1. (P₃N₅H₅Cl₄)(P₂O₂NCl₄) (P1̄): r2SCAN+rVV10 enthalpy of formation -0.84 eV atom⁻¹
2. Li₂IrIn (F4̄3m): r2SCAN meta-GGA intraband plasma frequency Ω_p 6.2 eV, rms Fermi velocity 0.87 ×10⁶ m/s, DOS at E_F summed over both spin channels 0.29 per eV per atom, λ_e-ph 0.27, transport e-ph coupling strength (λ_tr) 0.26, phonon energy ħω where cumulative λ_tr(ω) reaches λ_tr/2 9.0 meV
3. NbNiSb (Pnma): r2SCAN meta-GGA minimum nickel–antimony bond distance d_min 2.46 Å, minimum niobium–nickel bond distance d_min 2.82 Å
4. K₃PmTm₂O₆ (C2/m): r2SCAN meta-GGA m*_DOS (electrons) 1.4 mₑ, N_c at room temperature 4.1e+19 per cm³, gap to the next-higher conduction band 0.75 eV
5. CeMo₂O₈ (cerium(IV) molybdate) (P3̄m1): HSE06 hybrid DFT computed minimum direct band gap 3.69 eV, computed band gap with SOC 3.49 eV, computed lowest direct bandgap including spin-orbit interaction 3.50 eV
6. Zr₂MgN (Cmcm): MACE-MPA-0 (machine-learned potential) Voigt–Reuss–Hill shear modulus 44.60 GPa, aggregate Young's modulus Y (VRH) 112.4 GPa, ν_H 0.260, v_L (polycrystal) 5.142 km s⁻¹, polycrystalline transverse sound velocity 2.927 km s⁻¹, Debye temperature Θ_D from the average sound velocity 372.3 K
7. IrCu (P4mm): DFT-LDA electronic density of states near the Fermi level (within about 0.2 eV) 0.963 states/eV per atom
8. TlNO₂ (thallium nitrite) (P3₁21): r2SCAN meta-GGA frequency ω of the strongest infrared-active mode 1223 cm⁻¹, maximum IR mode intensity 1101 km/mol, sum of IR intensities 1980 km/mol, ω_LO,max 1322 cm⁻¹